Simulation summary

We ran r²SCAN on La4PdC (space group C2/c, No. 15) and found that its field gradient Vzz (C) is -0.28 ×10²¹ V/m².
When K3Ce2VS6 (space group C2/m, No. 12) is calculated with r2SCAN+rVV10, the field gradient Vzz (V) is 1.30 ×10²¹ V/m², the field gradient's asymmetry (V) is 0.95, the quadrupole coupling size (V) is 1.63 MHz and the highest NQR line (V) is 0.315 MHz.
When MgPtAl4 (space group Cmcm, No. 63) is calculated with r²SCAN, the field gradient Vzz (Mg) is 2.21 ×10²¹ V/m², the field gradient's asymmetry (Mg) is 0.45, the quadrupole coupling size (Mg) is 10.6 MHz and the highest NQR line (Mg) is 3.08 MHz.
We ran r²SCAN on LaSc2MgCu4 (space group R-3m, No. 166) and found that its field gradient Vzz (La) is -7.87 ×10²¹ V/m², its field gradient's asymmetry (La) is 0.00, its quadrupole coupling size (La) is 39.2 MHz, its highest NQR line (La) is 8.40 MHz, its field gradient Vzz (Sc) is 4.98 ×10²¹ V/m² and its field gradient's asymmetry (Sc) is 0.00.
We ran r²SCAN on Zr4Ru2In5 (space group P2/m, No. 10) and found that its field gradient Vzz (Ru) is 8.86 ×10²¹ V/m², its field gradient's asymmetry (Ru) is 0.26, its quadrupole coupling size (Ru) is 98.6 MHz and its highest NQR line (Ru) is 29.2 MHz.
When LiTl2SrBr5 (space group Cmc21, No. 36) is calculated with r2SCAN+rVV10, the field gradient Vzz (Li) is 0.087 ×10²¹ V/m², the field gradient's asymmetry (Li) is 0.11, the quadrupole coupling size (Li) is 0.084 MHz, the highest NQR line (Li) is 0.042 MHz, the field gradient Vzz (Sr) is 2.35 ×10²¹ V/m² and the field gradient's asymmetry (Sr) is 0.22.
We ran r²SCAN on Na2TcCl2F4 (space group C2/m, No. 12) and found that its field gradient Vzz (F) is 10.9 ×10²¹ V/m² and its field gradient's asymmetry (F) is 0.16.
We ran r²SCAN on Mn3RuS6 (space group R-3) and found that its field gradient Vzz (Ru) is -1.58 ×10²¹ V/m², its field gradient's asymmetry (Ru) is 0.00, its quadrupole coupling size (Ru) is 17.5 MHz, its highest NQR line (Ru) is 5.26 MHz, its field gradient Vzz (S) is 3.83 ×10²¹ V/m² and its field gradient's asymmetry (S) is 0.12.
We ran r2SCAN+rVV10 on aluminum oxyhydroxide (space group Cmc21, No. 36) and found that its field gradient Vzz (Al) is 0.59 ×10²¹ V/m², its field gradient's asymmetry (Al) is 0.58, its quadrupole coupling size (Al) is 2.10 MHz, its highest NQR line (Al) is 0.596 MHz, its field gradient Vzz (H) is 2.96 ×10²¹ V/m² and its field gradient's asymmetry (H) is 0.02.
When MgVPd14 (space group P4/mmm) is calculated with r²SCAN, the field gradient Vzz (Mg) is -0.06 ×10²¹ V/m², the field gradient's asymmetry (Mg) is 0.00, the quadrupole coupling size (Mg) is 0.298 MHz, the highest NQR line (Mg) is 0.089 MHz, the field gradient Vzz (V) is -1.20 ×10²¹ V/m² and the field gradient's asymmetry (V) is 0.00.
When AcUHfS6 (space group P-31c, No. 163) is calculated with r2SCAN+rVV10, the field gradient Vzz (S) is 1.56 ×10²¹ V/m², the field gradient's asymmetry (S) is 0.51, the quadrupole coupling size (S) is 2.61 MHz and the highest NQR line (S) is 1.36 MHz.
When Mg3TiO2(BO3)2 (space group Pmc21, No. 26) is calculated with r²SCAN, the field gradient Vzz (Ti) is 6.28 ×10²¹ V/m², the field gradient's asymmetry (Ti) is 0.74, the quadrupole coupling size (Ti) is 37.5 MHz and the highest NQR line (Ti) is 7.56 MHz.
We ran r2SCAN+rVV10 on Rb2Na2CdP2 (space group R-3m) and found that its field gradient Vzz (Rb) is 0.39 ×10²¹ V/m², its field gradient's asymmetry (Rb) is 0.00, its quadrupole coupling size (Rb) is 1.26 MHz, its highest NQR line (Rb) is 0.628 MHz, its field gradient Vzz (Na) is 1.60 ×10²¹ V/m² and its field gradient's asymmetry (Na) is 0.00.
We ran r2SCAN+U+rVV10 on Cr(SO4)2Br (space group C2/m, No. 12) and found that its field gradient Vzz (Cr) is -2.02 ×10²¹ V/m², its field gradient's asymmetry (Cr) is 0.67, its quadrupole coupling size (Cr) is 7.33 MHz, its highest NQR line (Cr) is 3.92 MHz, its field gradient Vzz (S) is -3.26 ×10²¹ V/m² and its field gradient's asymmetry (S) is 0.18.
When TlGeRuO6 (space group P312) is calculated with r²SCAN, the field gradient Vzz (Ru) is 2.39 ×10²¹ V/m², the field gradient's asymmetry (Ru) is 0.19, the quadrupole coupling size (Ru) is 26.5 MHz, the highest NQR line (Ru) is 7.90 MHz, the field gradient Vzz (O) is -8.51 ×10²¹ V/m² and the field gradient's asymmetry (O) is 0.20.
We ran r²SCAN on NbNi14Cu (space group P4/mmm) and found that its field gradient Vzz (Nb) is -2.82 ×10²¹ V/m², its field gradient's asymmetry (Nb) is 0.00, its quadrupole coupling size (Nb) is 21.8 MHz, its highest NQR line (Nb) is 3.64 MHz and its field gradient Vzz (Cu) is -0.03 ×10²¹ V/m².
When NbNiSe5 (space group Cmcm, No. 63) is calculated with r2SCAN+rVV10, the field gradient Vzz (Ni) is -0.78 ×10²¹ V/m², the field gradient's asymmetry (Ni) is 0.89, the quadrupole coupling size (Ni) is 3.04 MHz, the highest NQR line (Ni) is 1.70 MHz, the field gradient Vzz (Nb) is -2.55 ×10²¹ V/m² and the field gradient's asymmetry (Nb) is 0.32.
When Eu2H3Cl (space group P-3m1) is calculated with r²SCAN, the field gradient Vzz (Eu) is 10.2 ×10²¹ V/m², the field gradient's asymmetry (Eu) is 0.00, the quadrupole coupling size (Eu) is 222 MHz, the highest NQR line (Eu) is 66.6 MHz, the field gradient Vzz (Cl) is 0.186 ×10²¹ V/m² and the field gradient's asymmetry (Cl) is 0.00.
We ran r²SCAN on Pd14CuGe (space group Amm2, No. 38) and found that its field gradient Vzz (Cu) is 2.82 ×10²¹ V/m², its field gradient's asymmetry (Cu) is 0.08, its quadrupole coupling size (Cu) is 15.0 MHz, its highest NQR line (Cu) is 7.50 MHz, its field gradient Vzz (Ge) is -3.89 ×10²¹ V/m² and its field gradient's asymmetry (Ge) is 0.04.
When La3Pt8Sb (space group R3m) is calculated with r²SCAN, the field gradient Vzz (Sb) is 6.69 ×10²¹ V/m², the field gradient's asymmetry (Sb) is 0.00, the quadrupole coupling size (Sb) is 87.9 MHz and the highest NQR line (Sb) is 26.4 MHz.
We ran r²SCAN on LaGaO2S (space group P4mm, No. 99) and found that its field gradient Vzz (S) is 9.19 ×10²¹ V/m², its field gradient's asymmetry (S) is 0.00, its quadrupole coupling size (S) is 15.4 MHz and its highest NQR line (S) is 7.71 MHz.
We ran r²SCAN on Ba12IrAg6 (space group R-3, No. 148) and found that its field gradient Vzz (Ag) is 5.33 ×10²¹ V/m² and its field gradient's asymmetry (Ag) is 0.62.
When Zn4FeSe5 (space group R3m, No. 160) is calculated with r²SCAN, the field gradient Vzz (Fe) is 15.9 ×10²¹ V/m² and the field gradient's asymmetry (Fe) is 0.03.
When VWAsP (space group Pmn21, No. 31) is calculated with r²SCAN, the field gradient Vzz (As) is -8.02 ×10²¹ V/m², the field gradient's asymmetry (As) is 0.76, the quadrupole coupling size (As) is 60.3 MHz, the highest NQR line (As) is 32.9 MHz, the field gradient Vzz (P) is -3.39 ×10²¹ V/m² and the field gradient's asymmetry (P) is 0.62.
When In6Ga2Bi (space group C2/m, No. 12) is calculated with r²SCAN, the field gradient Vzz (Ga) is 3.37 ×10²¹ V/m², the field gradient's asymmetry (Ga) is 0.02, the quadrupole coupling size (Ga) is 13.9 MHz, the highest NQR line (Ga) is 6.96 MHz, the field gradient Vzz (Bi) is 30.1 ×10²¹ V/m² and the field gradient's asymmetry (Bi) is 0.88.
When Sr4N2BrCl (space group P2/m, No. 10) is calculated with r²SCAN, the field gradient Vzz (Br) is 5.01 ×10²¹ V/m², the field gradient's asymmetry (Br) is 0.13, the quadrupole coupling size (Br) is 37.4 MHz, the highest NQR line (Br) is 18.7 MHz, the field gradient Vzz (Cl) is 2.63 ×10²¹ V/m² and the field gradient's asymmetry (Cl) is 0.11.
When Y2Ir3AlSi4 (space group P-4m2, No. 115) is calculated with r²SCAN, the field gradient Vzz (Y) is 4.46 ×10²¹ V/m², the field gradient's asymmetry (Y) is 0.12, the field gradient Vzz (Al) is -0.95 ×10²¹ V/m², the field gradient's asymmetry (Al) is 0.00, the quadrupole coupling size (Al) is 3.37 MHz and the highest NQR line (Al) is 1.01 MHz.
When CdS6I2 (space group C2/m, No. 12) is calculated with r2SCAN+rVV10, the field gradient Vzz (Cd) is 3.75 ×10²¹ V/m², the field gradient's asymmetry (Cd) is 0.22, the field gradient Vzz (I) is -23.6 ×10²¹ V/m², the field gradient's asymmetry (I) is 0.38, the quadrupole coupling size (I) is 392 MHz and the highest NQR line (I) is 114 MHz.
We ran r²SCAN on Sc2NbCo2 (space group Immm, No. 71) and found that its field gradient Vzz (Sc) is -2.55 ×10²¹ V/m², its field gradient's asymmetry (Sc) is 0.62, its quadrupole coupling size (Sc) is 13.6 MHz, its highest NQR line (Sc) is 2.79 MHz, its field gradient Vzz (Nb) is 8.09 ×10²¹ V/m² and its field gradient's asymmetry (Nb) is 0.87.
We ran r2SCAN+rVV10 on Cs2Ag2CdCl6 (space group R-3m) and found that its field gradient Vzz (Cs) is 1.12 ×10²¹ V/m², its field gradient's asymmetry (Cs) is 0.00, its quadrupole coupling size (Cs) is 0.093 MHz, its highest NQR line (Cs) is 0.020 MHz, its field gradient Vzz (Ag) is 19.1 ×10²¹ V/m² and its field gradient's asymmetry (Ag) is 0.00.
When HfTi2NiRh2Al3 (space group Amm2, No. 38) is calculated with r²SCAN, the field gradient Vzz (Hf) is 10.4 ×10²¹ V/m², the field gradient's asymmetry (Hf) is 0.59, the quadrupole coupling size (Hf) is 849 MHz, the highest NQR line (Hf) is 175 MHz, the field gradient Vzz (Ti) is 2.28 ×10²¹ V/m² and the field gradient's asymmetry (Ti) is 0.26.
We ran r²SCAN on Ni2Pd8Zn (space group C2/m, No. 12) and found that its field gradient Vzz (Ni) is 2.69 ×10²¹ V/m², its field gradient's asymmetry (Ni) is 0.95, its quadrupole coupling size (Ni) is 10.5 MHz, its highest NQR line (Ni) is 6.02 MHz, its field gradient Vzz (Zn) is -1.07 ×10²¹ V/m² and its field gradient's asymmetry (Zn) is 0.33.